Calculated properties

MgHg2SSe2 in Cmc2_1, (010)-oriented surface, film 3.6 angstroms in thickness by DFT-PBEsol → surface formation energy 0.25 J/m2
PbO2 in Pnma by DFT-PBEsol → formation enthalpy -0.84 eV per atom [expt.: PbO2 (rutile, P42/mnm): formation enthalpy -277 kJ/mol (298 K)]